{"formula": "BaCuIn", "sg": "No. 187", "xc": "DFT (PBEsol)", "unit cell volume [Å³]": 85.49, "number of formula units Z": 1, "volume per atom [Å³]": 28.50}